{"compound": "CsRb2CrH6", "space_group": "Fm-3m", "method": "r2SCAN", "n-type DOS effective mass [m0]": 1.4, "conduction band effective density of states Nc at 300 K [per cm³]": 4.3e+19, "E(next same-spin CB) − E(lowest CB) [eV]": 0.70, "valence-band separation Ev1 − Ev2 within the VBM spin channel [eV]": 0.00}
{"compound": "tetragonal AgGaO2", "space_group": "I-42d, tetragonal", "method": "r2SCAN", "n-type DOS effective mass [m0]": 0.22, "conduction band effective density of states Nc at 300 K [per cm³]": 2.5e+18, "hole effective mass [m0]": 3.4, "mdh* [m0]": 14, "hole effective density of states (Nv) at 300 K [per cm³]": 1.4e+21, "VB1–VB2 splitting [eV]": 0.12}
{"compound": "C16H14BrCuN2O", "space_group": "P-1", "method": "r²SCAN+rVV10", "n-type DOS effective mass [m0]": 4.9, "conduction band effective density of states Nc at 300 K [per cm³]": 2.7e+20, "splitting between the lowest and second-lowest conduction bands [eV]": 0.07, "mdh* [m0]": 18, "hole effective density of states (Nv) at 300 K [per cm³]": 1.9e+21, "VB1–VB2 splitting [eV]": 0.48}
{"compound": "monoclinic CeGaTe2", "space_group": "P21/m, monoclinic", "method": "r²SCAN+rVV10", "n-type DOS effective mass [m0]": 4.8, "conduction band effective density of states Nc at 300 K [per cm³]": 2.7e+20, "E(next same-spin CB) − E(lowest CB) [eV]": 0.01, "hole effective mass [m0]": 20, "mdh* [m0]": 11, "hole effective density of states (Nv) at 300 K [per cm³]": 9.3e+20}
{"compound": "K2TlIrBr6", "space_group": "R-3", "method": "r²SCAN+rVV10", "n-type DOS effective mass [m0]": 3.3, "conduction band effective density of states Nc at 300 K [per cm³]": 1.5e+20, "splitting between the lowest and second-lowest conduction bands [eV]": 0.00, "hole effective mass [m0]": 2.6, "mdh* [m0]": 6.0, "hole effective density of states (Nv) at 300 K [per cm³]": 3.7e+20}
{"compound": "tetragonal SrCu2Se2", "space_group": "I4/mmm, tetragonal", "method": "r2SCAN", "n-type DOS effective mass [m0]": 0.45, "conduction band effective density of states Nc at 300 K [per cm³]": 7.5e+18, "splitting between the lowest and second-lowest conduction bands [eV]": 0.02, "hole effective mass [m0]": 1.9, "mdh* [m0]": 6.7, "hole effective density of states (Nv) at 300 K [per cm³]": 4.4e+20}
{"compound": "tetragonal Ba5Bi2OSe", "space_group": "P4/mmm, tetragonal", "method": "r²SCAN+rVV10", "n-type DOS effective mass [m0]": 0.33, "conduction band effective density of states Nc at 300 K [per cm³]": 4.7e+18, "splitting between the lowest and second-lowest conduction bands [eV]": 0.27, "hole effective mass [m0]": 0.31, "mdh* [m0]": 0.75, "hole effective density of states (Nv) at 300 K [per cm³]": 1.6e+19}
{"compound": "monoclinic KLi2MoF6", "space_group": "C2, monoclinic", "method": "r²SCAN+U", "n-type DOS effective mass [m0]": 0.41, "conduction band effective density of states Nc at 300 K [per cm³]": 6.5e+18, "E(next same-spin CB) − E(lowest CB) [eV]": 0.66, "E_CBM(opposite spin) − E_CBM [eV]": 0.23, "hole effective mass [m0]": 22, "mdh* [m0]": 21}
{"compound": "K2CdZn2Te4", "space_group": "C2/m", "method": "r²SCAN+rVV10", "n-type DOS effective mass [m0]": 2.1, "conduction band effective density of states Nc at 300 K [per cm³]": 7.9e+19, "splitting between the lowest and second-lowest conduction bands [eV]": 0.87, "hole effective mass [m0]": 0.64, "mdh* [m0]": 1.9, "hole effective density of states (Nv) at 300 K [per cm³]": 6.5e+19}